CeTaN3 (Pnma) / r2SCANh / cell volume V (20 atoms) 250.6 Å³ / volume per atom 12.53 Å³
GaAlSb2 (Pmm2, no. 25) / DFT (LDA) / cell volume V 336.3 Å³ / number of formula units Z 3